Calculated properties

Q: What does r²SCAN+U+rVV10 give for the cesium iron oxide Cs4FeO3 (space group P-1)?
A: The maximum phonon frequency is 589 cm^-1, the maximum longitudinal phonon frequency at the Gamma point is 589 cm^-1, the DOS-weighted average phonon frequency ω_av is 165 cm^-1, the Debye temp. (from avg. phonon frequency) is 317 K, the max. phononic bandgap width is 234 cm^-1 and the zero-point energy (ZPE) is 30.8 meV/atom.

Q: What does r²SCAN+rVV10 give for the rubidium potassium thallium chloride Rb3KTl4Cl8 (space group R-3m)?
A: The maximum phonon frequency is 183 cm^-1, the maximum longitudinal phonon frequency at the Gamma point is 183 cm^-1, the DOS-weighted average phonon frequency ω_av is 88 cm^-1, the Debye temp. (from avg. phonon frequency) is 169 K, the max. phononic bandgap width is 0 cm^-1 and the zero-point energy (ZPE) is 16.3 meV/atom.

Task: estimate the r2SCAN result for sanbornite (barium disilicate).
Answer: maximum phonon frequency 1175 cm^-1, DOS-weighted average phonon frequency ω_av 474 cm^-1, Debye temp. (from avg. phonon frequency) 909 K, max. phononic bandgap width 169 cm^-1, zero-point energy (ZPE) 88.2 meV/atom and gravimetric heat capacity at constant volume (298 K) 0.483 J g⁻¹ K⁻¹

Task: estimate the r2SCAN result for AuCd-type NbPt.
Answer: maximum phonon frequency 261 cm^-1, DOS-weighted average phonon frequency ω_av 147 cm^-1, Debye temp. (from avg. phonon frequency) 283 K, max. phononic bandgap width 0 cm^-1, zero-point energy (ZPE) 27.4 meV/atom and gravimetric heat capacity at constant volume (298 K) 0.166 J g⁻¹ K⁻¹

Q: What does r²SCAN+rVV10 give for Ag2 Si1 Te4 Zn1 (space group I-4)?
A: The maximum phonon frequency is 355 cm^-1, the maximum longitudinal phonon frequency at the Gamma point is 347 cm^-1, the DOS-weighted average phonon frequency ω_av is 132 cm^-1, the Debye temp. (from avg. phonon frequency) is 253 K, the max. phononic bandgap width is 147 cm^-1 and the zero-point energy (ZPE) is 24.6 meV/atom.

Task: estimate the r2SCAN result for Ba1 O6 Si1 Te1 (space group P-31c).
Answer: maximum phonon frequency 815 cm^-1, DOS-weighted average phonon frequency ω_av 425 cm^-1, Debye temp. (from avg. phonon frequency) 815 K, max. phononic bandgap width 34 cm^-1, zero-point energy (ZPE) 79.0 meV/atom and gravimetric heat capacity at constant volume (298 K) 0.400 J g⁻¹ K⁻¹

Task: estimate the r2SCAN result for ScNiGa2 intermetallic (space group Cmcm).
Answer: maximum phonon frequency 279 cm^-1, DOS-weighted average phonon frequency ω_av 178 cm^-1, Debye temp. (from avg. phonon frequency) 342 K, max. phononic bandgap width 0 cm^-1, zero-point energy (ZPE) 33.1 meV/atom and gravimetric heat capacity at constant volume (298 K) 0.384 J g⁻¹ K⁻¹

Q: What does r2SCAN give for O8 Sc1 Si2 Ta1 (space group I-4m2)?
A: The maximum phonon frequency is 1129 cm^-1, the maximum longitudinal phonon frequency at the Gamma point is 1121 cm^-1, the DOS-weighted average phonon frequency ω_av is 486 cm^-1, the Debye temp. (from avg. phonon frequency) is 932 K, the max. phononic bandgap width is 181 cm^-1 and the zero-point energy (ZPE) is 90.4 meV/atom.